C16H10Cu3N7S3 (P1) was studied in r²SCAN+rVV10, where its Cu–N nearest-neighbor distance equals 1.87 Å. the lanthanum aluminum germanide LaAlGe (I4_1md) was studied in PBEsol, where its compression modulus equals 79 GPa. TiV6Mo3 intermetallic (P2_1/m) was studied in r²SCAN, where its resistivity–mean free path product along the worst axis equals 13.7 ×10⁻¹⁶ Ω m². Within evGW@r²SCAN, RbSe (Immm) (remark: doubtful: differences from other cells or methods may come from unequal k-meshes, smearings or other settings) is found to have a theoretical minimum direct band gap of 4.435 eV. Within r²SCAN with HSE06's shift, glassy Si-H (42 at.% H, balance Si, 1.839 g/cc) (remark: a learned potential made the glass; this method failed a lab check: refractive index) is found to have a n at 633 nm of 3.043. Within r²SCAN, the potassium ruthenium tungsten oxide K2RuW3O12 (R-3m) is found to have an electron eff. mass (ab plane) of 2.7 m₀ and an electron effective mass along c of 1.1 m₀. Hf3NiIr2Cu3Al3 (Imm2) was studied in r²SCAN, where its crystal density equals 11.62 g/cm3, its average nearest-neighbour interatomic distance equals 2.626 Å, its lattice parameter a equals 4.396 Å, its cell length b equals 13.12 Å, its lattice parameter c equals 6.193 Å and its mean nearest-neighbour (NN) distance of iridium for a coordination number of 8 equals 2.707 Å. BaCuGaSn2 (I4mm) was studied in WC, where its theoretical bandgap equals 0.00 eV.